1. Ba3Sr3S2Se4 (Cm): HSE06 conventional cell volume 780.4 Å³, number of atoms in the cell 24
2. Mn2Ge (No. 194): r²SCAN conventional cell volume 86.52 Å³, number of formula units Z 2